First-principles data

formula & symmetry & system & method & remark & result \\
\hline
orthorhombic Ir5Pt & Cmmm & biaxially strained by +2% in the (001) plane & r2SCAN+SOC & - & D(E) averaged from about 0.2 eV below to about 0.2 eV above E_F 1.006 states/eV per atom \\
orthorhombic Sr2AuGe & Amm2 & keeping the Sr2IrGe lattice & rev-vdW-DF2 & - & D(E) averaged from about 0.2 eV below to about 0.2 eV above E_F 0.696 states/eV per atom; average electron speed at the Fermi level 3.488 10⁵ m/s \\
orthorhombic In2B3N4As & Imm2 & - & HSE06+D3(BJ) & - & D(E) averaged from about 0.2 eV below to about 0.2 eV above E_F 0.103 states/eV per atom \\
tetragonal Ti3Si & I4/mmm & keeping the Ti3Ge lattice & BEEF-vdW & - & D(E) averaged from about 0.2 eV below to about 0.2 eV above E_F 0.993 states/eV per atom; average electron speed at the Fermi level 2.425 10⁵ m/s \\
AgNiIn2 & P3m1 & at 12 GPa & r²SCAN & doubtful: the k-mesh, or the interpolation on it, may be too coarse & D(E) averaged from about 0.2 eV below to about 0.2 eV above E_F 0.432 states/eV per atom; average electron speed at the Fermi level 6.522 10⁵ m/s \\
tetragonal ZrRu2Si2 & I4/mmm & - & HSE & - & D(E) averaged from about 0.2 eV below to about 0.2 eV above E_F 0.252 states/eV per atom \\
tetragonal Sc3Ru2Ga & P4/mmm & biaxially strained by +2% in the (001) plane & HSE & - & D(E) averaged from about 0.2 eV below to about 0.2 eV above E_F 0.355 states/eV per atom; strain energy 10.25 meV/atom; avg. in-plane stress (+ = tension) 4.645 GPa \\
tetragonal Au2AgSn & I-4m2 & - & TM & - & D(E) averaged from about 0.2 eV below to about 0.2 eV above E_F 0.269 states/eV per atom; average electron speed at the Fermi level 9.543 10⁵ m/s \\
rhombohedral LaSc2N & R-3m & - & rev-vdW-DF2 & - & D(E) averaged from about 0.2 eV below to about 0.2 eV above E_F 1.206 states/eV per atom; average electron speed at the Fermi level 2.703 10⁵ m/s \\
tetragonal HfRhCuZn & I-4m2 & - & DFT-LDA & - & D(E) averaged from about 0.2 eV below to about 0.2 eV above E_F 0.435 states/eV per atom; average electron speed at the Fermi level 2.584 10⁵ m/s \\
tetragonal CaMg2Cd3 & P4/mmm & - & r²SCAN & - & D(E) averaged from about 0.2 eV below to about 0.2 eV above E_F 0.336 states/eV per atom \\
tetragonal HfTa2Zn3 & P4/mmm & - & SOGGA11 & - & D(E) averaged from about 0.2 eV below to about 0.2 eV above E_F 0.503 states/eV per atom \\